Computed values

Crystal; Space group; Case; Method; Remark; Result
hexagonal Al3NiTa2; P63/mmc; external pressure of 20 GPa; EAM (force field); doubtful: it relaxed to a cell whose proportions differ from the given one's by over 8%; volume 14.0 Å³/atom
hexagonal La2O3; P-3m1; Zr on La's site next to a vacancy of O; HSE06; -; net spin moment (charge +2) 1 μB
orthorhombic CdGaNO; Pca21; In_Cd defect, in equilibrium with the host's decomposition products; r2SCAN with HSE06 band edges; -; formation energy with Fermi level in mid gap -0.77 eV
tetragonal BeCdP4Si2; I-4; C_P defect; DD-RSH-CAM; further charges may be stable; "transition level above valence band (+1/-1) 0.13 eV; transition level below conduction band (+1/-1) 1.95 eV"
orthorhombic Co3Ir2Rh; Pmm2; -; r2SCAN; -; calculated band gap 0.00 eV
InGa2N2As; P3m1; -; HSE06; -; lowest optical phonon at the zone centre (negative if imaginary) 61.70 cm⁻¹
Na2CoS2; Ibam; -; r2SCAN; -; "vibrational free energy (50 K) 33 meV/atom; vibrational free energy (100 K) 29 meV/atom; vibrational free energy (200 K) 11 meV/atom; vibrational free energy (298 K) -18 meV/atom; vibrational free energy (600 K) -149 meV/atom; vibrational free energy (1000 K) -382 meV/atom"
orthorhombic B4Fe3Mn; Pmm2; -; r2SCAN; -; "shear modulus 180 GPa; Young's modulus 433 GPa; Poisson ratio 0.20; density 6.73 g/cm³; hydrostatic bulk modulus 240 GPa; universal anisotropy index 0.13"